Calculated properties

SevenNet-0 (machine-learned potential) gives Ti2Pd2GaSb (space group I-42d) a cell volume V (24 atoms) of 454.8 Å³.
r2SCAN meta-GGA predicts that YCl (space group R-3m) has a cell volume V (hexagonal axes, 12 atoms) of 350.7 Å³.
PBEsol+D3 predicts that gamma-CuI (space group F-43m) has a conventional cell volume of 203.6 Å³, a number of atoms in the cell of 8 and a volume per atom of 25.45 Å³.
HSE06 hybrid DFT gives AgCu7 (space group P2/m) a volume of the unit cell of 102.0 Å³, a number of formula units Z of 1 and a volume per atom of 12.75 Å³.
EAM (force field) predicts that Ta3CuPd (space group Fmm2) has a unit cell volume of 331.9 Å³ and a number of formula units Z of 4.
r2SCANh gives low-BaSi2O5 a cell volume V of 481.6 Å³ and a number of formula units Z of 4.
r2SCAN+rVV10 predicts that Rb2ZnBeFeTe4 (space group C2/c) has a unit cell volume of 1095 Å³ and a number of atoms in the cell of 36.
r2SCAN meta-GGA predicts that Ni8OSe15 (space group Cm) has a volume of the conventional unit cell (Z = 2) of 874.1 Å³.
PBE+D4 gives InGaTe2 (space group P-6m2) a unit cell volume of 259.8 Å³, a number of formula units Z of 2 and a volume per atom of 32.48 Å³.
r2SCAN+rVV10 gives K4BiNp3S8 (space group R-3m) a cell volume (hexagonal axes) of 1296 Å³ and a number of formula units Z of 3.
DFT (PBEsol) predicts that Al (space group Fm-3m) has a unit cell volume of 64.60 Å³ and a number of atoms in the cell of 4.
PET-MAD-S 1.6 (machine-learned potential) predicts that wurtzite BN has a unit-cell volume (4 atoms) of 23.56 Å³.